First-principles data

1. V3C (Immm): r2SCAN mass per unit volume 6.00 g cm⁻³, E_coh per atom 5.63 eV atom⁻¹, N(E_F) 0.885 per eV per atom
2. Sc6ZnS4 (C2/m): r2SCAN mass per unit volume 3.65 g cm⁻³, energy relative to the most stable decomposition products 85 meV atom⁻¹, E_coh per atom 4.95 eV atom⁻¹, N(E_F) 0.47 per eV per atom